NiFeAl2S5 (No. 160) by r2SCAN+rVV10 (remark: the magnetic order is undecided) => total magnetic moment per formula unit 1.0 μB
BaNi2P2O8 (R-3) by r2SCAN meta-GGA => total magnetic moment per formula unit 0.00 μB
V9As (No. 166) by DFT (PBEsol) => magnetic moment 0.00 μB per formula unit
Li2MgSiTe4 (I-4) by r2SCAN meta-GGA => net moment per formula unit 0.00 μB
FeNi (No. 221) by DFT (PBEsol) => total magnetic moment 3.49 μB per formula unit
Cs8Hf4SbF21 (No. 156) by r2SCAN meta-GGA => total magnetic moment per formula unit 0.00 μB
Mg2MnAsO6 (No. 1) by r2SCAN+U => total magnetic moment per formula unit 0.00 μB
UNp2O6 (Immm) by r2SCAN+U => net magnetic moment 8.00 μB per formula unit
Li2PdZn (F-43m) by r2SCAN meta-GGA => net moment m per formula unit 0.00 μB
β-CsSnBr3 by r2SCAN+rVV10 => magnetic moment 0.00 μB/formula unit
RhCoCuNi (No. 8) by AM05 (remark: another spin order may be lower) => total spin moment 3.19 μB per formula unit
VW11O33 (No. 1) by r2SCAN meta-GGA (remark: the magnetic order is undecided) => total moment μ_tot 0.59 μB per formula unit